compound	symmetry	method	result
C$_{4}$H$_{5}$N$_{5}$O$_{4}$	Pc, no. 7	r2SCAN+rVV10	occupation n_2p per C atom 2.4; normalized first moment of the occupied C 2p projected density of states about the VBM -5.40 eV; occupation n_1s per H atom 0.6; normalized first moment of the occupied H 1s projected density of states about the VBM -5.88 eV; occupation n_2p per O atom 4.4; normalized first moment of the occupied O 2p projected density of states about the VBM -3.89 eV
SnZnAsP	R3m, no. 160	DFT-r2SCAN	occupation n_3d per Zn atom 10; normalized first moment of the occupied Zn 3d projected density of states about the VBM -6.95 eV; occupation n_5s per Sn atom 1.3; normalized first moment of the occupied Sn 5s projected density of states about the VBM -8.41 eV; occupation n_5p per Sn atom 2.2; occupation n_4s per As atom 1.7
Al$_{2}$Zn$_{9}$La	I4$_{1}$/amd, no. 141	DFT-r2SCAN	occupation n_3p per Al atom 3.4; mean energy of the filled aluminum 3p states measured from the Fermi level -4.05 eV
NiFeGe$_{4}$	I4/mcm, no. 140	DFT-r2SCAN	occupation n_4p per Ge atom 2.7; mean energy of the filled germanium 4p states measured from the Fermi level -4.36 eV
Co$_{2}$Sc$_{5}$Te	I4/mcm, no. 140	DFT-r2SCAN	occupation n_3d per Sc atom 1.9; mean energy of the filled scandium 3d states measured from the Fermi level -1.58 eV; occupation n_3d per Co atom 7.9; mean energy of the filled cobalt 3d states measured from the Fermi level -1.77 eV; occupation n_5s per Te atom 1.7; mean energy of the filled tellurium 5s states measured from the Fermi level -12.75 eV
Al$_{3}$Rh$_{2}$NiTi$_{2}$Hf	Amm2, no. 38	DFT-r2SCAN	occupation n_4d per Rh atom 8.3; mean energy of the filled rhodium 4d states measured from the Fermi level -3.21 eV; occupation n_3p per Al atom 2.4; mean energy of the filled aluminum 3p states measured from the Fermi level -3.11 eV
GaPtLa$_{2}$	P2$_{1}$/m, no. 11	DFT-r2SCAN	occupation n_4s per Ga atom 1.2; mean energy of the filled gallium 4s states measured from the Fermi level -5.94 eV; occupation n_4p per Ga atom 2.1; mean energy of the filled gallium 4p states measured from the Fermi level -1.53 eV
Ga$_{2}$Pt$_{8}$As	P4/mmm, no. 123	DFT-r2SCAN	occupation n_4s per As atom 1.6; mean energy of the filled arsenic 4s states measured from the Fermi level -12.80 eV; occupation n_4p per As atom 3.5; mean energy of the filled arsenic 4p states measured from the Fermi level -5.50 eV
HfSnP$_{2}$O$_{8}$	C2/m, no. 12	DFT-r2SCAN	occupation n_3p per P atom 1.0; normalized first moment of the occupied P 3p projected density of states about the VBM -5.65 eV; occupation n_2p per O atom 5.0; normalized first moment of the occupied O 2p projected density of states about the VBM -3.42 eV
Tl$_{3}$Eu	Pm$\bar{3}$m, no. 221	DFT-r2SCAN	occupation n_6p per Tl atom 1.7; mean energy of the filled thallium 6p states measured from the Fermi level -2.43 eV
C$_{12}$H$_{11}$ClN$_{4}$O$_{2}$Pd	C2/m, no. 12	r2SCAN+rVV10	occupation n_2p per N atom 3.1; normalized first moment of the occupied N 2p projected density of states about the VBM -6.24 eV; occupation n_1s per H atom 0.6; normalized first moment of the occupied H 1s projected density of states about the VBM -6.76 eV; occupation n_3p per Cl atom 5.8; normalized first moment of the occupied Cl 3p projected density of states about the VBM -1.03 eV
Ca$_{2}$NF	I4$_{1}$/amd, no. 141	DFT-r2SCAN	occupation n_2p per N atom 4.9; normalized first moment of the occupied N 2p projected density of states about the VBM -0.92 eV; occupation n_2p per F atom 5.8; normalized first moment of the occupied F 2p projected density of states about the VBM -6.79 eV
CdTl$_{3}$Br$_{6}$	P2$_{1}$/c, no. 14	r2SCAN+rVV10	occupation n_6s per Tl atom 1.8; mean energy of the filled thallium 6s states measured from the Fermi level -4.16 eV; occupation n_6p per Tl atom 0.9; occupation n_4d per Cd atom 10; mean energy of the filled cadmium 4d states measured from the Fermi level -8.24 eV; occupation n_4p per Br atom 5.4
C$_{15}$H$_{9}$BrN$_{2}$O	P$\bar{1}$, no. 2	r2SCAN+rVV10	occupation n_2p per N atom 3.5; normalized first moment of the occupied N 2p projected density of states about the VBM -3.45 eV; occupation n_4p per Br atom 5.0; normalized first moment of the occupied Br 4p projected density of states about the VBM -2.34 eV
Bi$_{3}$Ca$_{2}$	Pnna, no. 52	r2SCAN+rVV10	occupation n_6s per Bi atom 1.9; mean energy of the filled bismuth 6s states measured from the Fermi level -10.78 eV; occupation n_6p per Bi atom 3.9; mean energy of the filled bismuth 6p states measured from the Fermi level -2.35 eV
CdHg$_{4}$Sc$_{3}$	R$\bar{3}$m, no. 166	DFT-r2SCAN	occupation n_3d per Sc atom 2.1; mean energy of the filled scandium 3d states measured from the Fermi level -1.84 eV; occupation n_5d per Hg atom 9.9; mean energy of the filled mercury 5d states measured from the Fermi level -7.93 eV; occupation n_4d per Cd atom 10; mean energy of the filled cadmium 4d states measured from the Fermi level -9.39 eV
Ni$_{2}$Tl$_{2}$NaF$_{7}$	I4/mmm, no. 139	r2SCAN+U	occupation n_2p per F atom 5.7; normalized first moment of the occupied F 2p projected density of states about the VBM -3.10 eV
UYRb$_{2}$S$_{4}$	P2/m, no. 10	r2SCAN+rVV10	occupation n_3p per S atom 4.8; mean energy of the filled sulfur 3p states measured from the Fermi level -3.88 eV
TiSc$_{2}$MnO$_{6}$	P2$_{1}$/c, no. 14	r2SCAN+U	occupation n_2p per O atom 5.0; normalized first moment of the occupied O 2p projected density of states about the VBM -3.97 eV
In$_{4}$Ni$_{2}$La$_{3}$	C2/m, no. 12	DFT-r2SCAN	occupation n_5d per La atom 2.1; mean energy of the filled lanthanum 5d states measured from the Fermi level -1.99 eV; occupation n_4f per La atom 0.2; mean energy of the filled lanthanum 4f states measured from the Fermi level -1.08 eV; occupation n_3d per Ni atom 8.9; mean energy of the filled nickel 3d states measured from the Fermi level -1.37 eV
K3PuSb2Te6	C2/m	r2SCAN+rVV10	occupation n_3p per K atom 6.0; normalized first moment of the occupied K 3p projected density of states about the VBM -14.04 eV; occupation n_6d per Pu atom 2.1; occupation n_5f per Pu atom 5.3; normalized first moment of the occupied Pu 5f projected density of states about the VBM -0.55 eV; occupation n_5s per Sb atom 2.0
Y2NiP2	P63/mmc	DFT-r2SCAN	occupation n_4d per Y atom 2.0; occupation n_3d per Ni atom 8.9; mean energy of the filled nickel 3d states measured from the Fermi level -1.82 eV; occupation n_3p per P atom 4.0; mean energy of the filled phosphorus 3p states measured from the Fermi level -3.26 eV
Hf$_{3}$N	R$\bar{3}$c, no. 167	DFT-r2SCAN	occupation n_5d per Hf atom 2.8; mean energy of the filled hafnium 5d states measured from the Fermi level -1.87 eV; occupation n_2p per N atom 4.1; mean energy of the filled nitrogen 2p states measured from the Fermi level -5.06 eV
Ag$_{3}$BrF$_{5}$	C2/m, no. 12	DFT-r2SCAN	occupation n_4d per Ag atom 9.4; mean energy of the filled silver 4d states measured from the Fermi level -2.92 eV; occupation n_4p per Br atom 5.2; mean energy of the filled bromine 4p states measured from the Fermi level -2.69 eV; occupation n_2p per F atom 5.6; mean energy of the filled fluorine 2p states measured from the Fermi level -3.59 eV